Compound; Space group; Method; Remark; Result
ordered LaGa0.8Al0.2; P4/mmm; DFT (r2SCAN); -; "E_hull 72 meV atom⁻¹; E_coh 4.03 eV/atom; D(E_F) 0.39 per eV per atom; bare electronic specific heat coefficient γ 1.82 mJ/(mol K²); mass per unit volume 6.15 g/cm³"
La4GaPS2; P2/m; r²SCAN+rVV10; -; "E_hull 84 meV atom⁻¹; E_coh 5.52 eV/atom; D(E_F) 0.30 per eV per atom; bare electronic specific heat coefficient γ 5.76 mJ/(mol K²); mass per unit volume 5.47 g/cm³"
Nb5CuSn3; P6_3/mcm; DFT (r2SCAN); -; "E_hull 3 meV atom⁻¹; E_coh 5.27 eV/atom; D(E_F) 0.50 per eV per atom; bare electronic specific heat coefficient γ 10.62 mJ/(mol K²); mass per unit volume 8.90 g/cm³; formation energy with SOC -0.177 eV/atom"
glassy Si0.72Ca0.17Mg0.11O0.545N0.784; -; r²SCAN+rVV10; a learned potential made the glass; "phonon contribution to the entropy at 300 K 1.60 k_B per atom; energy of zero-point motion 98.7 meV atom⁻¹"